Computed values

Sn2Ni2TiSc (space group R3m) | r²SCAN | small-sphere absorption in water over the 400–700 nm range 11 μm²/μm³ | small-sphere absorption in water over the 700–1350 nm range 2.3 μm²/μm³